DFT results

Q: What does r²SCAN+rVV10 give for rhombohedral As2TeSe2 (#160)?
A: The As 4s PDOS per atom integrated over occupied states is 1.9, the VBM-referenced center of mass of the occupied As 4s partial DOS is -10.47 eV, the As 4p PDOS per atom integrated over occupied states is 2.8, the Te 5s PDOS per atom integrated over occupied states is 1.9, the VBM-referenced center of mass of the occupied Te 5s partial DOS is -11.17 eV and the Te 5p PDOS per atom integrated over occupied states is 4.0.

Q: What does r2SCAN give for orthorhombic Cs3CuSn4 (#59)?
A: The Cs 5p PDOS per atom integrated over occupied states is 6.0, the VBM-referenced center of mass of the occupied Cs 5p partial DOS is -9.61 eV, the Cu 3d PDOS per atom integrated over occupied states is 9.8, the VBM-referenced center of mass of the occupied Cu 3d partial DOS is -2.19 eV, the Sn 5s PDOS per atom integrated over occupied states is 1.6 and the VBM-referenced center of mass of the occupied Sn 5s partial DOS is -6.07 eV.

Task: estimate the r2SCAN result for Ho2(C2O4)(HPO3)2·4H2O (P-1).
Answer: P 3p PDOS per atom integrated over occupied states 1.4, VBM-referenced center of mass of the occupied P 3p partial DOS -4.99 eV, O 2p PDOS per atom integrated over occupied states 4.9 and VBM-referenced center of mass of the occupied O 2p partial DOS -2.81 eV

Task: estimate the r²SCAN+rVV10 result for triclinic Co(CH4N2S)2(SCN)2 (#2).
Answer: Co 3d PDOS per atom integrated over occupied states 7.3, VBM-referenced center of mass of the occupied Co 3d partial DOS -2.18 eV, C 2p PDOS per atom integrated over occupied states 2.0, VBM-referenced center of mass of the occupied C 2p partial DOS -5.53 eV, N 2p PDOS per atom integrated over occupied states 4.0 and VBM-referenced center of mass of the occupied N 2p partial DOS -5.84 eV

Q: What does r²SCAN+rVV10 give for trigonal W2MoTe2Se4 (#156)?
A: The W 5d PDOS per atom integrated over occupied states is 5.0, the VBM-referenced center of mass of the occupied W 5d partial DOS is -3.35 eV, the Mo 4d PDOS per atom integrated over occupied states is 5.5, the VBM-referenced center of mass of the occupied Mo 4d partial DOS is -2.30 eV, the Te 5s PDOS per atom integrated over occupied states is 1.8 and the VBM-referenced center of mass of the occupied Te 5s partial DOS is -11.33 eV.

Task: estimate the r²SCAN+rVV10 result for anti-CdCl2-type Cs2O (R-3m).
Answer: Cs 5p PDOS per atom integrated over occupied states 5.9, VBM-referenced center of mass of the occupied Cs 5p partial DOS -8.51 eV, O 2p PDOS per atom integrated over occupied states 5.4 and VBM-referenced center of mass of the occupied O 2p partial DOS -0.39 eV

Q: What does r2SCAN give for tetragonal Y5Rh2Te (#140)?
A: The Te 5p PDOS per atom integrated over occupied states is 4.5 and the centre of gravity of the occupied Te 5p states with respect to the Fermi energy is -4.42 eV.

Q: What does r2SCAN give for trigonal IrAuSn2 (#164)?
A: The Sn 5p PDOS per atom integrated over occupied states is 2.6 and the centre of gravity of the occupied Sn 5p states with respect to the Fermi energy is -3.70 eV.

Task: estimate the r²SCAN+U result for NiTiWO6 (P-31c).
Answer: Ni 3d PDOS per atom integrated over occupied states 8.1, VBM-referenced center of mass of the occupied Ni 3d partial DOS -2.48 eV, Ti 3d PDOS per atom integrated over occupied states 1.9, VBM-referenced center of mass of the occupied Ti 3d partial DOS -3.33 eV, W 5d PDOS per atom integrated over occupied states 2.9 and VBM-referenced center of mass of the occupied W 5d partial DOS -4.44 eV

Task: estimate the r2SCAN result for hexagonal TiAuAl (#194).
Answer: Ti 3d PDOS per atom integrated over occupied states 2.9, centre of gravity of the occupied Ti 3d states with respect to the Fermi energy -1.77 eV, Au 5d PDOS per atom integrated over occupied states 9.5, centre of gravity of the occupied Au 5d states with respect to the Fermi energy -5.88 eV, Al 3p PDOS per atom integrated over occupied states 2.6 and centre of gravity of the occupied Al 3p states with respect to the Fermi energy -3.54 eV

Task: estimate the r2SCAN result for trigonal Yb2O2S (#164).
Answer: S 3p PDOS per atom integrated over occupied states 4.7 and VBM-referenced center of mass of the occupied S 3p partial DOS -1.90 eV

Task: estimate the r²SCAN+rVV10 result for cubic MnAu3Te4 (#215).
Answer: Te 5p PDOS per atom integrated over occupied states 4.4 and centre of gravity of the occupied Te 5p states with respect to the Fermi energy -3.06 eV

Q: What does r2SCAN give for TiRu4Sn3 (I4/mmm)?
A: The Sn 5p PDOS per atom integrated over occupied states is 2.6 and the centre of gravity of the occupied Sn 5p states with respect to the Fermi energy is -4.86 eV.

Q: What does r2SCAN give for Ni5RuPt6 (Immm)?
A: The Ni 3d PDOS per atom integrated over occupied states is 8.7, the centre of gravity of the occupied Ni 3d states with respect to the Fermi energy is -2.01 eV, the Ru 4d PDOS per atom integrated over occupied states is 7.2, the centre of gravity of the occupied Ru 4d states with respect to the Fermi energy is -3.03 eV, the Pt 5d PDOS per atom integrated over occupied states is 9.0 and the centre of gravity of the occupied Pt 5d states with respect to the Fermi energy is -3.78 eV.

Task: estimate the r2SCAN result for ZrPd6Te (P4/mmm).
Answer: Te 5p PDOS per atom integrated over occupied states 4.0 and centre of gravity of the occupied Te 5p states with respect to the Fermi energy -4.72 eV

Q: What does r2SCAN give for triclinic Mg4In2Sn3 (#2)?
A: The Sn 5p PDOS per atom integrated over occupied states is 3.1 and the centre of gravity of the occupied Sn 5p states with respect to the Fermi energy is -3.06 eV.

Task: estimate the r2SCAN result for HfCo2Zn (Fm-3m).
Answer: Hf 5d PDOS per atom integrated over occupied states 3.5, centre of gravity of the occupied Hf 5d states with respect to the Fermi energy -2.32 eV, Co 3d PDOS per atom integrated over occupied states 7.9, centre of gravity of the occupied Co 3d states with respect to the Fermi energy -1.69 eV, Zn 3d PDOS per atom integrated over occupied states 9.9 and centre of gravity of the occupied Zn 3d states with respect to the Fermi energy -6.88 eV

Task: estimate the r2SCAN result for Mn3Rh4Ge (I4/mmm).
Answer: Mn 3d PDOS per atom integrated over occupied states 5.5, centre of gravity of the occupied Mn 3d states with respect to the Fermi energy -2.60 eV, Rh 4d PDOS per atom integrated over occupied states 8.5, centre of gravity of the occupied Rh 4d states with respect to the Fermi energy -2.61 eV, Ge 4s PDOS per atom integrated over occupied states 1.4 and centre of gravity of the occupied Ge 4s states with respect to the Fermi energy -9.59 eV

Task: estimate the r2SCAN result for Au14InGe (Amm2).
Answer: Ge 4s PDOS per atom integrated over occupied states 1.7, centre of gravity of the occupied Ge 4s states with respect to the Fermi energy -7.95 eV, Ge 4p PDOS per atom integrated over occupied states 2.8 and centre of gravity of the occupied Ge 4p states with respect to the Fermi energy -4.14 eV

Task: estimate the r2SCAN result for Hf4CoCuAs2 (Pm).
Answer: As 4s PDOS per atom integrated over occupied states 1.5, centre of gravity of the occupied As 4s states with respect to the Fermi energy -12.40 eV, As 4p PDOS per atom integrated over occupied states 3.8 and centre of gravity of the occupied As 4p states with respect to the Fermi energy -4.50 eV

Q: What does r²SCAN+rVV10 give for triclinic C12H9BrN2O2S (#2)?
A: The C 2p PDOS per atom integrated over occupied states is 2.7, the VBM-referenced center of mass of the occupied C 2p partial DOS is -5.66 eV, the H 1s PDOS per atom integrated over occupied states is 0.6, the VBM-referenced center of mass of the occupied H 1s partial DOS is -6.94 eV, the O 2p PDOS per atom integrated over occupied states is 4.8 and the VBM-referenced center of mass of the occupied O 2p partial DOS is -4.97 eV.

Task: estimate the r2SCAN result for rhombohedral BaCm(CO3)2F (#166).
Answer: Ba 5p PDOS per atom integrated over occupied states 6.0, VBM-referenced center of mass of the occupied Ba 5p partial DOS -10.87 eV, per-atom curium 6d orbital population (occupied states) 1.1, center of gravity of occupied Cm 6d states relative to the valence band edge Ev -4.24 eV, per-atom curium 5f orbital population (occupied states) 7.1 and center of gravity of occupied Cm 5f states relative to the valence band edge Ev -0.88 eV

Q: What does r2SCAN give for triclinic Ba2Zn7F18 (#2)?
A: The Ba 5p PDOS per atom integrated over occupied states is 6.0, the VBM-referenced center of mass of the occupied Ba 5p partial DOS is -9.51 eV, the Zn 3d PDOS per atom integrated over occupied states is 10, the VBM-referenced center of mass of the occupied Zn 3d partial DOS is -2.90 eV, the F 2p PDOS per atom integrated over occupied states is 5.8 and the VBM-referenced center of mass of the occupied F 2p partial DOS is -2.63 eV.

Task: estimate the r²SCAN+rVV10 result for C6H18MgN4O12S2 (P-1).
Answer: O 2p PDOS per atom integrated over occupied states 5.0, VBM-referenced center of mass of the occupied O 2p partial DOS -3.38 eV, S 3p PDOS per atom integrated over occupied states 1.5 and VBM-referenced center of mass of the occupied S 3p partial DOS -6.92 eV

Q: What does r²SCAN+rVV10 give for C10H6CdN10O6 (C2/c)?
A: The Cd 4d PDOS per atom integrated over occupied states is 10, the VBM-referenced center of mass of the occupied Cd 4d partial DOS is -6.49 eV, the C 2p PDOS per atom integrated over occupied states is 2.5, the VBM-referenced center of mass of the occupied C 2p partial DOS is -5.79 eV, the O 2p PDOS per atom integrated over occupied states is 4.5 and the VBM-referenced center of mass of the occupied O 2p partial DOS is -3.18 eV.

Q: What does r²SCAN+rVV10 give for monoclinic AuGaSe2 (#9)?
A: The Au 5d PDOS per atom integrated over occupied states is 9.6, the VBM-referenced center of mass of the occupied Au 5d partial DOS is -3.36 eV, the Ga 4s PDOS per atom integrated over occupied states is 1.1, the VBM-referenced center of mass of the occupied Ga 4s partial DOS is -7.52 eV, the Ga 4p PDOS per atom integrated over occupied states is 1.8 and the Se 4p PDOS per atom integrated over occupied states is 4.4.

Task: estimate the r2SCAN result for CuNbS2 (P63/mmc).
Answer: Cu 3d PDOS per atom integrated over occupied states 9.7, VBM-referenced center of mass of the occupied Cu 3d partial DOS -2.71 eV, Nb 4d PDOS per atom integrated over occupied states 4.2, VBM-referenced center of mass of the occupied Nb 4d partial DOS -3.17 eV, S 3p PDOS per atom integrated over occupied states 4.5 and VBM-referenced center of mass of the occupied S 3p partial DOS -4.49 eV

Q: What does r2SCAN give for tetragonal Ta3W5 (#123)?
A: The Ta 5d PDOS per atom integrated over occupied states is 4.0, the centre of gravity of the occupied Ta 5d states with respect to the Fermi energy is -2.29 eV, the W 5d PDOS per atom integrated over occupied states is 5.0 and the centre of gravity of the occupied W 5d states with respect to the Fermi energy is -2.35 eV.

Q: What does r2SCAN give for tetragonal Pt6CuGa (#123)?
A: The Ga 4p PDOS per atom integrated over occupied states is 2.2 and the centre of gravity of the occupied Ga 4p states with respect to the Fermi energy is -5.07 eV.

Task: estimate the r²SCAN+U result for monoclinic Na2MnGa2O6 (#12).
Answer: Mn 3d PDOS per atom integrated over occupied states 4.8, VBM-referenced center of mass of the occupied Mn 3d partial DOS -3.41 eV, Ga 4s PDOS per atom integrated over occupied states 0.5, VBM-referenced center of mass of the occupied Ga 4s partial DOS -5.14 eV, Ga 4p PDOS per atom integrated over occupied states 0.7 and VBM-referenced center of mass of the occupied Ga 4p partial DOS -3.32 eV

Task: estimate the r2SCAN result for tetragonal LaPtGe3 (#107).
Answer: La 5d PDOS per atom integrated over occupied states 2.0, centre of gravity of the occupied La 5d states with respect to the Fermi energy -3.42 eV, La 4f PDOS per atom integrated over occupied states 0.2, centre of gravity of the occupied La 4f states with respect to the Fermi energy -1.72 eV, Pt 5d PDOS per atom integrated over occupied states 8.9 and centre of gravity of the occupied Pt 5d states with respect to the Fermi energy -4.35 eV

Task: estimate the r²SCAN+rVV10 result for monoclinic C6H5N2NaO6 (#5).
Answer: H 1s PDOS per atom integrated over occupied states 0.5 and VBM-referenced center of mass of the occupied H 1s partial DOS -6.38 eV